Computed values

Q: What does r2SCAN give for Ca<sub>6</sub>Ag<sub>2</sub>Sn<sub>7</sub> [C2/m, No. 12]?
A: The density of states at the Fermi level is 0.27 per eV per atom.

Task: estimate the MACE-MPA-0 (machine-learned potential) result for PdAu [Fd-3m, No. 227].
Answer: total-energy difference E − E(ordered R-3m) -0.254 meV atom⁻¹

Task: estimate the r2SCAN result for CaCu<sub>2</sub>Sn<sub>2</sub> [C2/m, No. 12].
Answer: C<sub>46</sub> 1.4 GPa

Q: What does r²SCAN+rVV10 give for Rb<sub>2</sub>LiIrCl<sub>6</sub> [P-3m1, No. 164]?
A: The calculated lowest direct bandgap including spin-orbit interaction is 2.15 eV.

Q: What does r²SCAN+rVV10 give for PrTbYb<sub>2</sub>S<sub>6</sub> [P2<sub>1</sub>/m, No. 11] (absolute temperature 600 K)?
A: The intragrain lattice thermal conductivity along a for a grain size of 100 nm is 1.2 W/(m·K), the b-axis κ<sub>ph</sub> within one 100 nm crystallite is 2.2 W/(m·K) and the κ<sub>L</sub> along c in a single 100 nm grain is 1.4 W/(m·K).

Q: What does r²SCAN+rVV10 give for P-3m1 La2O3(0001) on I41/a SrWO4(112)?
A: The separation work is 1.19 J/m2, the shortest interfacial contact distance is 2.15 Å and the potential step due to the interface dipole is -0.717 eV.

Q: What does r2SCAN give for TiTa<sub>2</sub>Rh [P4mm, No. 99]?
A: The imaginary dielectric function ε<sub>2</sub> (interband only) at 0.5 eV is 83, the imaginary dielectric function ε<sub>2</sub> (interband only) at 0.75 eV is 64, the imaginary dielectric function ε<sub>2</sub> (interband only) at 1 eV is 55, the imaginary dielectric function ε<sub>2</sub> (interband only) at 1.25 eV is 42, the imaginary dielectric function ε<sub>2</sub> (interband only) at 1.5 eV is 31 and the imaginary dielectric function ε<sub>2</sub> (interband only) at 2 eV is 22.

Task: estimate the r²SCAN+U result for CaMnSiO4 [Pnma].
Answer: average volume per atom 12.8 Å³/atom

Experiment gives AgF (Fm-3m) a cohesive energy of 136 kcal/mol, or 2.95 eV per atom (six-coordinate structure). Experiment gives AgF (rock salt (B1), Fm-3m) a density of 7.076 g/cm³.
Q: What does r²SCAN+rVV10 give for silver(I) fluoride (AgF) [Pm-3m, No. 221]?
A: The density is 8.16 g/cm3, the decomposition energy ΔE<sub>d</sub> (compound minus competing phases) is -12 meV atom⁻¹ and the E<sub>coh</sub> is 3.19 eV atom⁻¹.

Q: What does r²SCAN+rVV10 give for NaSb<sub>2</sub>Te<sub>2</sub> [R-3m, No. 166]?
A: The modulus of rigidity is 23 GPa and the E-modulus is 57 GPa.

Task: estimate the PBEsol result for Cs2LiYI6 [Fm-3m] (+2% uniaxial strain along [110], other dimensions held).
Answer: electron band mass 0.87 mₑ

Task: estimate the Boltzmann equation in PET-MAD, on a structure that the potential relaxed and DFT didn't, with Hg's mass set to 9 result for HgBe<sub>5</sub>Pd<sub>2</sub>Te<sub>8</sub> [P-4m2, No. 115] (temperature: 300, mass of: Hg, mass: 9.0).
Answer: coherence fraction κ<sub>C</sub>/κ<sub>L</sub> at room temperature (MLIP, BTE, one element's mass changed) 1.90 %, relative contribution of four-phonon processes to the scattering of heat-carrying modes at room temperature, from the Boltzmann transport equation with a machine-learned potential and one element's atomic mass modified 9.5 %, phonon MFP at 50% κ<sub>L</sub> accumulation at room temperature from the MLIP-based BTE with the atomic mass of one element modified 33.0 nm, phonon BTE thermal conductivity in the a direction at room temperature from an ML potential with a modified mass for one atomic species 9.39 W/(m·K), BTE-calculated LTC along the b axis at room temperature using a machine-learned force field with one element assigned a different mass 9.39 W/(m·K) and MLIP-based κ<sub>ph</sub> parallel to c at room temperature from the Peierls–Boltzmann equation, with one element assigned a different atomic mass 1.59 W/(m·K)

Task: estimate the r2SCAN result for Ni4GeP [Pnma].
Answer: colour parameter L* 79, CIELAB a* -1, CIELAB yellow-blue coordinate b* 4 and chroma in the CIE L*a*b* colour space 4

Task: estimate the PBEsol result for Sc3Hf2AlRh6 [Immm].
Answer: average distance from Al to its 8 nearest neighbors 2.737 Å

Q: What does r2SCAN give for W<sub>2</sub>CoB<sub>2</sub> [Immm, No. 71]?
A: The colour parameter L* is 78, the CIELAB a* is 0.00, the CIELAB yellow-blue coordinate b* is 3 and the chroma in the CIE L*a*b* colour space is 3.

Q: What does r2SCAN give for NaCaB<sub>5</sub>O<sub>9</sub> [P2<sub>1</sub>/c, No. 14]?
A: The effective mass m<sub>n</sub>* for electrons 5° away from the c axis is 0.54 mₑ, the effective mass of electrons along the crystallographic b axis is 0.69 mₑ and the electron effective mass m* along a direction tilted 5° from the reciprocal axis a* is 0.86 mₑ.